Computed values

Calculations on tetragonal AuCuBa4Sb2 (P4/mmm, no. 123) with PET-OMat-S (machine-learned potential) yield a volume of the conventional unit cell of 287.2 Å³ and a number of atoms in the cell of 8.
With optB88-vdW, we obtain for NaAgFeBr4 (P2/m) a volume of the conventional unit cell of 186.0 Å³ and a number of atoms in the cell of 7.